TaNbCN (Pmm2, no. 25) was studied in DFT-PBE, where its density of states within about 0.2 eV of the Fermi level equals 0.562 states/eV per atom and its mean Fermi velocity equals 3.525 10⁵ m/s. Within DFT (r2SCAN), WTiC (I-4m2, no. 119) (in the unit cell of WMoC) is found to have a density of states within about 0.2 eV of the Fermi level of 0.472 states/eV per atom. TaNb2VC2 (Cm) was studied in DFT-PBE, where its density of states within about 0.2 eV of the Fermi level equals 0.381 states/eV per atom. Within PBE+rVV10L, HfTaNbN3 (I4mm, no. 107) is found to have a density of states within about 0.2 eV of the Fermi level of 0.366 states/eV per atom. TiZn3 (Fm-3m, no. 225) was studied in DFT (r2SCAN), where its density of states within about 0.2 eV of the Fermi level equals 0.446 states/eV per atom and its mean Fermi velocity equals 3.902 10⁵ m/s. Within DFT (LDA), FeB-type HfSi(100) surface (10.3 Å thick) is found to have a density of states within about 0.2 eV of the Fermi level of 0.463 states/eV per atom. Within PW91, Au5Sn (R32) is found to have a density of states within about 0.2 eV of the Fermi level of 0.248 states/eV per atom. WTaC (R3m, no. 160) was studied in PW91, where its density of states within about 0.2 eV of the Fermi level equals 0.513 states/eV per atom and its mean Fermi velocity equals 5.156 10⁵ m/s. Within DFT-PBE, NaCl-type SnAs is found to have a density of states within about 0.2 eV of the Fermi level of 0.330 states/eV per atom and a mean Fermi velocity of 14.47 10⁵ m/s. Os (P63/mmc, no. 194) ((0001) biaxial strain, ε∥ = +1.6%, ε⊥ = 0) was studied in optB86b-vdW, where its density of states within about 0.2 eV of the Fermi level equals 0.639 states/eV per atom, its mean Fermi velocity equals 7.513 10⁵ m/s, its Drude plasma energy (mean over directions) equals 8.148 eV, its Drude plasma energy (in the basal plane) equals 7.604 eV, its Drude plasma energy (along c) equals 9.139 eV and its resistivity times mean free path, ρλ (mean over directions) equals 5.695 10⁻¹⁶ Ω m². Within DFT-PBE, Hg2Sn2S3Te (Pmmm, no. 47) is found to have a density of states within about 0.2 eV of the Fermi level of 0.297 states/eV per atom. hcp Re ((0001) biaxial strain, ε∥ = +2.4%, ε⊥ = 0) was studied in DFT-PBE, where its density of states within about 0.2 eV of the Fermi level equals 0.921 states/eV per atom, its energy relative to the unstrained cell equals 44.46 meV/atom and its mean in-plane stress, positive in tension equals 18.32 GPa. Within DFT-PBEsol, C15 YIr2 is found to have a density of states within about 0.2 eV of the Fermi level of 0.606 states/eV per atom, a Drude plasma energy (mean over directions) of 2.474 eV and a resistivity times mean free path, ρλ (mean over directions) of 24.93 10⁻¹⁶ Ω m². Within DFT (LDA), NaCdSi (P4/nmm) is found to have a density of states within about 0.2 eV of the Fermi level of 0.377 states/eV per atom. Sc2Si (P63/mmc, no. 194) (in the unit cell of Sc2Al) was studied in DFT (r2SCAN), where its density of states within about 0.2 eV of the Fermi level equals 1.314 states/eV per atom. Within DFT-PBE, NiAs-type SnCu (P63/mmc) (+1% uniaxial strain along [0001]) is found to have a density of states within about 0.2 eV of the Fermi level of 0.331 states/eV per atom and a mean Fermi velocity of 11.49 10⁵ m/s.